Calculated properties

Crystal	Space group	Functional	Remark	Net moment [μB/formula unit]
BaSrOI2	C2/m	r2SCAN	-	0.00
La2Ni3MnSi4	P-4m2	N12	another spin order may be lower	2.35
ZrIrCoAl	F-43m	MN12-SX	other calculations of this phase find no net moment	1.0
Bi3TeBr7	P-3m1	HSE06+D3	-	0.00
Fe2Co7Pt	P3m1	r2SCAN	another spin order may be lower	18.36
Cr2TiV2O10	P-1	r2SCAN+U	-	3.0
ScPd2Co	P4/mmm	MS2	-	1.72
Cs2CeCl6	Fm-3m	r2SCAN	-	0.00